crystal & space group & method & result \\
\hline
Cd(OH)$_2$ & Cmc2$_1$, #36 & r2SCAN+D4 & unit cell volume 192.0 Å³; number of formula units Z 4; volume per atom 9.600 Å³ \\
SnSeTe & C2/m & rVV10 & unit cell volume (12 atoms) 356.3 Å³ \\
SnSiGe$_2$ & P3m1, #156 & PET-OMAD-S (machine-learned potential) & unit cell volume 99.43 Å³; number of formula units Z 1 \\
Ag$_4$Co$_3$IrTe$_8$ & R$\bar{3}$m, #166 & GGA-PBEsol & unit cell volume (hexagonal axes, 48 atoms) 1184 Å³; volume per atom 24.66 Å³ \\
Co$_2$PrB$_2$ & I4/mmm & GGA-PBEsol & cell volume V (Z = 2) 118.9 Å³ \\
Ta2Nb2Ni2Pt3 & Cmmm & r²SCAN & unit-cell volume (18 atoms) 270.7 Å³ \\
CaTiPd$_2$ & P4/mmm, #123 & LDA & conventional cell volume 70.06 Å³; number of formula units Z 1 \\
In$_7$P$_6$As & R3m, #160 & LDA & unit-cell volume (hexagonal axes) 1058 Å³; number of atoms in the cell 42 \\
Fe$_2$Co & Cmmm, #65 & GGA-PBEsol & unit-cell volume 132.1 Å³; number of formula units Z 4 \\
CoNi$_3$Pd$_2$ & P3m1, #156 & HSE06 & unit cell volume 78.96 Å³; number of atoms in the cell 6 \\
FeGeSi & Cmce, #64 & r²SCAN & volume of the conventional unit cell 631.7 Å³; number of formula units Z 16 \\
chalcopyrite ZnSnP$_2$ & I$\bar{4}$2d, #122 & GAM & cell volume V 372.1 Å³; number of formula units Z 4 \\
ScAu$_8$Ag$_2$ & C2/m, #12 & r2SCAN+D3(BJ) & cell volume V (Z = 2) 380.1 Å³ \\
In$_2$AlPSb$_2$ & I$\bar{4}$m2, #119 & PET-OMAD-S (machine-learned potential) & unit cell volume (12 atoms) 353.6 Å³ \\
Ta11W3Pt2S2 & P4mm & r2SCAN+rVV10 & unit-cell volume 303.5 Å³; number of formula units Z 1 \\
BaSO$_4$ & I4$_1$/amd, #141 & GGA-PBEsol & unit cell volume (Z = 4) 380.2 Å³; volume per atom 15.84 Å³ \\
NiPt2Si3 & P212121 & r²SCAN & unit cell volume (24 atoms) 338.9 Å³ \\
HfTa$_2$Nb$_2$C$_5$ & R3m, #160 & GGA-PBE & unit cell volume (hexagonal axes) 344.5 Å³; number of formula units Z 3 \\
Y2Ni3 & Cmce & HSE06 & cell volume V 346.8 Å³; number of formula units Z 4; volume per atom 17.34 Å³ \\
Ti$_3$Al$_3$C$_5$ & P6$_3$/mmc, #194 & PET-OMat-S (machine-learned potential) & cell volume V 237.0 Å³; number of atoms in the cell 22 \\
BaNiS$_2$ & P4/nmm, #129 & GGA-PBE & unit-cell volume 174.6 Å³; number of atoms in the cell 8; volume per atom 21.82 Å³ \\
CuAu-ordered InGaSb2 & P-4m2 & PBE+D4 & conventional cell volume 128.0 Å³; number of formula units Z 1 \\
Fe8GaGe2 & Immm & r²SCAN & cell volume (22 atoms) 282.5 Å³ \\
ordered Ge$_{0.5}$Si$_{0.5}$O$_2$ & I4$_1$md, #109 & GGA-PBEsol & unit cell volume (24 atoms) 207.2 Å³; volume per atom 8.633 Å³ \\
Hg$_2$In & I4/mmm, #139 & PET-MAD-S 1.6 (machine-learned potential) & volume of the unit cell 155.7 Å³; number of formula units Z 2; volume per atom 25.96 Å³ \\
Ta$_2$NbSi$_6$ & C222, #21 & GGA-PBE & volume of the unit cell 264.9 Å³; number of atoms in the cell 18 \\
Zr$_2$Pd$_2$Au & Cmcm, #63 & r²SCAN & volume of the conventional unit cell (20 atoms) 366.2 Å³ \\
ZnAl$_2$SiP$_4$ & P$\bar{4}$2m, #111 & r2SCAN+rVV10 & cell volume (Z = 1) 156.7 Å³; volume per atom 19.59 Å³ \\
Ti4IrNi3 & R-3m & MACE-MPA-0 (machine-learned potential) & volume of the conventional unit cell (hexagonal axes, Z = 3) 339.0 Å³ \\
MgY$_3$Ga$_2$ & P4/mmm, #123 & GGA-PBEsol & cell volume V (6 atoms) 140.0 Å³; volume per atom 23.33 Å³ \\
Ag$_2$GeS$_3$ & Cmc2$_1$, #36 & GGA-PBE & volume of the unit cell (24 atoms) 551.9 Å³ \\
Ni$_3$Ir$_2$ & R$\bar{3}$m, #166 & r²SCAN & unit cell volume (hexagonal axes, 15 atoms) 186.3 Å³ \\